Computed values

Task: estimate the r2SCAN+SOC result for YNi4Au (F-43m).
Answer: spin magnetisation 0.19 T

Task: estimate the r2SCAN+SOC result for orthorhombic V6MnRu5 (Immm).
Answer: spin magnetisation 0.27 T

Task: estimate the r2SCAN+SOC result for Mn3Ni2 (P4/mmm).
Answer: spin magnetisation 1.74 T

Task: estimate the r2SCAN+SOC result for hexagonal Zr2Fe3Sn (P6_3/mmc).
Answer: spin magnetisation 0.56 T

Q: What does r2SCAN+SOC give for ZrTiCoPd (P4mm)?
A: The spin magnetisation is 0.15 T.

Q: What does r2SCAN+SOC give for monoclinic NiV2S4 (C2/m)?
A: The spin magnetisation is 0.21 T.

Q: What does r2SCAN+SOC give for monoclinic FePt3Cu (C2/c)?
A: The spin magnetisation is 0.67 T.

Q: What does r2SCAN+SOC give for CrTiTe4 (C2/m)?
A: The spin magnetisation is 0.19 T.

Experimentally, CuFe2O4 (tetragonal spinel, I41/amd) has a saturation magnetisation of 0.17 T (298 K, slow cooled).
Q: What does r2SCAN+SOC give for tetragonal CuFe2O4 (cupric ferrite) (P4_122)?
A: The spin magnetisation is 0.16 T.

Q: What does r2SCAN+SOC give for hexagonal Zn2V3O8 (P6_3mc)?
A: The spin magnetisation is 0.26 T.

Task: estimate the r2SCAN+SOC result for TiCo5 (Cmmm).
Answer: spin magnetisation 1.17 T

Q: What does r2SCAN+SOC give for tetragonal Mn3FeN4 (I-42m)?
A: The spin magnetisation is 0.92 T.